Calculated properties

formula, space group, case, method, optical-to-electrical conversion efficiency under 450 nm laser irradiation [%], Voc (450 nm laser) [V], short-circuit current per unit incident power under 450 nm laser illumination [mA/W], FF under 450 nm laser irradiation [%]
LiMgCdAlTe4, I-4, "light: 450, lifetime: 1, gap: HSE06, bands: semilocal", "a photovoltaic cell's simulation (drift-diffusion, with HSE06's gap and AMSET on r2SCAN's bands)", 62.0, 2.10, 351, 84